At the HSEsol level, spinel ZnIn2O4 (space group Fd-3m) shows a unit cell volume of 692.7 Å³ and a number of formula units Z of 8.

At the r²SCAN level, Zn2Sr5 (space group C2/c) shows a cell volume V (28 atoms) of 1172 Å³ and a volume per atom of 41.84 Å³.

At the r²SCAN level, InNbTeO5(TeO3) (space group Pca21) shows a cell volume (Z = 4) of 643.7 Å³.

According to GGA-PBEsol, Ni6FeW (space group P4/mmm) has a unit cell volume (8 atoms) of 88.96 Å³.

According to r²SCAN+rVV10, LBO (LiB3O5) (space group Pna21) has a cell volume V of 315.4 Å³ and a number of formula units Z of 4.

At the HISS level, ZnPdHf4 (space group Cmmm) shows a cell volume of 236.6 Å³ and a number of atoms in the cell of 12.

At the GGA-PBE level, CsCl-type MgEr shows a conventional cell volume (2 atoms) of 53.34 Å³ and a volume per atom of 26.67 Å³.

At the GGA-PBE level, aluminium diboride (space group P6/mmm) shows a unit cell volume of 25.79 Å³, a number of atoms in the cell of 3 and a volume per atom of 8.596 Å³.

According to r²SCAN, ordered InSb0.5As0.5 (space group P-4m2) has a volume of the conventional unit cell (4 atoms) of 127.2 Å³.

According to r²SCAN, calcium imide (space group Pnma) has a unit cell volume (12 atoms) of 135.6 Å³ and a volume per atom of 11.30 Å³.

At the r²SCAN level, Cu2MgSiSeS3 (space group Pmn21) shows a cell volume V of 310.9 Å³ and a number of atoms in the cell of 16.

At the r²SCAN level, LiMoO3 (space group R3c) shows a unit cell volume (hexagonal axes) of 306.9 Å³ and a number of formula units Z of 6.

According to r²SCAN+U, V3RhCa4O12 (space group P-1) has a volume of the unit cell of 216.6 Å³ and a number of formula units Z of 1.

According to r²SCAN, Sc2PtSi3 (space group P21/m) has a unit cell volume (12 atoms) of 194.2 Å³.

According to r²SCAN+rVV10, scandium digermanate (space group P21/c) has a unit-cell volume of 537.2 Å³ and a number of formula units Z of 4.

At the GGA-PBEsol level, GaCu2Mg (space group I-4m2) shows a volume of the unit cell of 110.9 Å³, a number of atoms in the cell of 8 and a volume per atom of 13.86 Å³.

At the r²SCAN level, SnPbTe2 (space group Pmmm) shows a volume of the unit cell of 403.9 Å³, a number of formula units Z of 3 and a volume per atom of 33.65 Å³.

According to GGA-PBE, SnCs2I4Cl2 (space group I4/mmm) has a unit cell volume (Z = 2) of 805.4 Å³.

At the SevenNet-0 (machine-learned potential) level, FeSi-type RuGe shows a cell volume V of 117.6 Å³ and a number of formula units Z of 4.

According to GGA-PBEsol, HfAl2SrO6 (space group P4/mmm) has a unit cell volume (Z = 1) of 100.1 Å³ and a volume per atom of 10.01 Å³.

At the LDA level, SnS2 (space group P21/c) shows a unit cell volume of 303.4 Å³ and a number of atoms in the cell of 12.

At the r²SCAN+rVV10 level, BiIrSb (space group P21/c) shows a unit cell volume (Z = 4) of 281.3 Å³ and a volume per atom of 23.44 Å³.

According to r²SCAN, PuSi (space group Pnma) has a unit cell volume (8 atoms) of 179.3 Å³.

According to GGA-PBEsol, YMoN3 (space group Ama2) has a volume of the conventional unit cell (Z = 4) of 286.9 Å³.